amorphous AlHfO$_{x}$N$_{y}$ (Al:Hf = 75:25, O:N = 88:12) by r²SCAN+rVV10 (remark: a learned potential made the glass) -> Born effective charge averaged over Al atoms 2.84 e, Born effective charge averaged over Hf atoms 4.54 e, Born effective charge averaged over N atoms -2.50 e, Born effective charge averaged over O atoms -2.09 e